[r2SCAN] monoclinic MgAs4 (space group P2_1/c, no. 14): electron mass (at 26° from [101]) = 0.22 m_e, electron mass (along b) = 0.49 m_e, electron mass (at 4° from [10−1]) = 0.55 m_e
[r²SCAN+U] monoclinic MnBi12O20 (space group C2, no. 5): electron mass (along a) = 6.6 m_e, electron mass (along b) = 14 m_e, electron mass (normal to the ab plane) = 34 m_e
[r²SCAN+rVV10] orthorhombic SnF4 (space group Cmmm, no. 65): electron mass (along c) = 0.47 m_e, electron mass (along b) = 0.50 m_e, electron mass (along a) = 0.68 m_e
[r²SCAN+rVV10] trigonal ZnB2C8N8 (space group P-3m1, no. 164): electron mass (in the ab plane) = 2.3 m_e, electron mass (along c) = 1.5 m_e
[r²SCAN+rVV10] NH4AuWSe4 (space group I-4): electron mass (in the ab plane) = 1.9 m_e, electron mass (along c) = 3.1 m_e
[r²SCAN+U] triclinic V4O3F9 (space group P1, no. 1): electron mass (along [1−10]) = 1.8 m_e
[r²SCAN+U] trigonal NbUPbO6 (space group P-31c, no. 163): electron mass (in the ab plane) = 7.0 m_e, electron mass (along c) = 19 m_e
[r²SCAN+rVV10] orthorhombic Tl4RbCl5 (space group Immm, no. 71): electron mass (along b) = 0.41 m_e, electron mass (along a) = 0.46 m_e, electron mass (along c) = 3.6 m_e
[r²SCAN+rVV10] K4CeBi3S8 (space group R-3m): electron mass (in the ab plane) = 0.27 m_e, electron mass (along c) = 2.6 m_e
[r²SCAN+U] monoclinic TaCo2Sr3O9 (space group C2, no. 5): electron mass (at 2° from [10−1]) = 0.43 m_e, electron mass (along b) = 7.9 m_e, electron mass (at 22° from [101]) = 11 m_e
[r²SCAN+rVV10] monoclinic C12H13Br2OP (space group Cc, no. 9): electron mass (at 8° from the normal to the ab plane) = 4.7 m_e, electron mass (at 8° from a) = 7.0 m_e, electron mass (along b) = 10 m_e
[r²SCAN+rVV10] Cs3Tl3CaCl8 (space group R-3m): electron mass (in the ab plane) = 0.67 m_e, electron mass (along c) = 0.94 m_e
[r²SCAN+U+rVV10] tetragonal CoRaCl4 (space group I4_1/amd, no. 141): electron mass (in the ab plane) = 24 m_e
[r²SCAN+U+rVV10] orthorhombic CrLi5I8 (space group Cmmm, no. 65): electron mass (along a) = 1.6 m_e, electron mass (along c) = 1.7 m_e, electron mass (along b) = 15 m_e
[r²SCAN+rVV10] orthorhombic Y2SrSe4 (space group Pnma, no. 62): electron mass (along b) = 0.30 m_e, electron mass (along c) = 0.71 m_e, electron mass (along a) = 1.1 m_e
[r2SCAN] AgMg2PuO6 (space group R3): electron mass (in the ab plane) = 3.0 m_e, electron mass (along c) = 31 m_e
[r²SCAN+rVV10] triclinic HgCuAg2Cl6 (space group P1, no. 1): electron mass (at 7° from [1−10]) = 3.3 m_e, electron mass (at 7° from [110]) = 21 m_e
[r²SCAN+U] tetragonal Ce2O2BrCl (space group P4mm, no. 99): electron mass (in the ab plane) = 1.5 m_e, electron mass (along c) = 3.9 m_e
[r2SCAN] monoclinic WNa3N3 (space group Cc, no. 9): electron mass (at 2° from the normal to the bc plane) = 0.53 m_e, electron mass (along b) = 0.94 m_e, electron mass (at 2° from c) = 1.5 m_e
[r²SCAN+rVV10] triclinic AgC3N2H6S (space group P-1, no. 2): electron mass (at 19° from the normal to the bc plane) = 0.67 m_e, electron mass (at 7° from c) = 1.2 m_e, electron mass (at 22° from the normal to the ac plane) = 3.7 m_e
[r²SCAN+rVV10] tetragonal CdMgK2Sb2 (space group P-4m2, no. 115): electron mass (in the ab plane) = 0.14 m_e, electron mass (along c) = 0.55 m_e
[r2SCAN] monoclinic W3TiTl2O12 (space group C2, no. 5): electron mass (along b) = 2.4 m_e, electron mass (at 20° from the normal to the ab plane) = 3.0 m_e, electron mass (at 20° from a) = 15 m_e
[r²SCAN+rVV10] rhombohedral Pu3NpK4S8 (space group R-3m, no. 166): electron mass (in the ab plane) = 8.0 m_e
[r²SCAN+U+rVV10] KAgCo2Cl6 (space group C2/c): electron mass (at 2° from the normal to the ab plane) = 22 m_e, electron mass (along b) = 38 m_e, electron mass (at 2° from a) = 40 m_e